compound	symmetry	case	functional	remark	result
VAu2	Cmcm	+3.6% biaxial strain in the (010) plane, other dimensions held	r2SCAN	doubtful	energy difference ΔE with respect to the unstrained lattice 40.12 meV/atom; ⟨σ∥⟩ (tension positive) 9.440 GPa
tetragonal Al2BP3	No. 119	shear strain of +6.75% between the [110] and [001] directions	PBEsol	-	energy difference ΔE with respect to the unstrained lattice 16.78 meV/atom; shear stress component 4.636 GPa
tetragonal Ti3Co2Cu	No. 123	+1.5% isotropic strain within the (001) plane	PET-OMat-S (machine-learned potential)	-	energy difference ΔE with respect to the unstrained lattice 2.360 meV/atom; ⟨σ∥⟩ (tension positive) 1.855 GPa
2H-SiGe	-	+1.2% isotropic strain within the (0001) plane	GFN1-xTB (tight binding)	-	energy difference ΔE with respect to the unstrained lattice 3.293 meV/atom; ⟨σ∥⟩ (tension positive) 1.863 GPa